Crystal & Space group & System & Theory & Remark & Result \\
\hline
Ga$_{3}$AlN$_{2}$Sb$_{2}$ & P3m1, #156 & - & r2SCAN & - & volume per atom 19 Å³/atom \\
V2Ga5 on β-Ga2O3(100) & - & - & r2SCAN with HSE06 band edges & this method failed its lab check & E$_{c}$ − E$_{F}$ at the interface 0.27 eV; E$_{F}$ − E$_{v}$ at the interface 3.92 eV \\
GaIrHf & P$\bar{6}$2m, #189 & Mössbauer hyperfine parameters of 193Ir & r2SCAN & - & average isomer shift relative to Ir metal 0.77 mm/s \\
scheelite-type LaAsO$_{4}$ & - & $\mathrm{Si_{As}}$ defect, under the most favorable growth conditions for the defect & r2SCAN with HSE06 band edges & - & defect formation energy at mid-gap 0.06 eV \\